Simulation summary

compound	space group	method	result
SrZnOTe	Pnma, no. 62	DFT-r2SCAN	first-order pressure coefficient of the electronic gap 88.4 meV/GPa; calculated hydrostatic deformation potential of the gap (dE_g/dlnV) -4.42 eV; calculated volume deformation potential of the minimum direct band gap -4.42 eV; incompressibility K 50.0 GPa
Sr₂BiInSe₅	Cmc2₁, no. 36	r2SCAN+rVV10	first-order pressure coefficient of the electronic gap 1.7 meV/GPa; calculated hydrostatic deformation potential of the gap (dE_g/dlnV) -0.07 eV; calculated volume deformation potential of the minimum direct band gap -0.21 eV; incompressibility K 43.6 GPa
CrRuIrGa	F4̄3m, no. 216	DFT-r2SCAN	first-order pressure coefficient of the electronic gap 1.9 meV/GPa; calculated hydrostatic deformation potential of the gap (dE_g/dlnV) -0.47 eV; calculated volume deformation potential of the minimum direct band gap -0.46 eV; log-log slope of magnetic moment versus volume 0.97; incompressibility K 250 GPa
BiCuCr₂O₈	I4̄m2, no. 119	r2SCAN+U	first-order pressure coefficient of the electronic gap -5.3 meV/GPa; calculated hydrostatic deformation potential of the gap (dE_g/dlnV) 0.50 eV; calculated volume deformation potential of the minimum direct band gap 0.33 eV; incompressibility K 94.6 GPa